Calculated properties

crystal; symmetry; system; theory; remark; maximum zone-center phonon frequency (no LO-TO splitting) [cm-1]
Sc2GeSb; R-3m; at the lattice parameters of Sc2SnSb; HSE06; without LO-TO splitting; 218